DFT results

When Li<sub>2</sub>ZnO<sub>2</sub> (P-3m1) is calculated with r2SCAN, the cell volume (5 atoms) is 42.90 Å³.
We ran rMS-RPBEl on TaNbCN (Imm2) and found that its cell volume (8 atoms) is 89.00 Å³.
We ran PBE+D3 on InSe (R3m) and found that its unit-cell volume (hexagonal axes) is 367.9 Å³, its number of formula units Z is 6 and its volume per atom is 30.66 Å³.
We ran r²SCAN+rVV10 on Sr<sub>3</sub>Au<sub>2</sub>As<sub>4</sub> (C2/m) and found that its conventional cell volume (18 atoms) is 450.0 Å³.
We ran PET-MAD-S 1.6 (machine-learned potential) on rutile-type RuO<sub>2</sub> and found that its volume of the conventional unit cell (Z = 2) is 62.38 Å³.
When Ba<sub>4</sub>Si<sub>3</sub>GeN<sub>8</sub> (P-4) is calculated with PBEsol, the volume of the conventional unit cell is 232.8 Å³ and the number of formula units Z is 1.
When Hf<sub>5</sub>As<sub>5</sub>O<sub>2</sub> (C2/m) is calculated with MACE-MPA-0 (machine-learned potential), the unit-cell volume (Z = 2) is 411.5 Å³ and the volume per atom is 17.14 Å³.
When fluorite-type NiSi<sub>2</sub> is calculated with r2SCAN, the cell volume V is 156.1 Å³ and the number of atoms in the cell is 12.